First-principles data

According to PBE, Mo1 V1 Zr1 (Imma) has a magnetic moment per formula unit of 0.00 μB.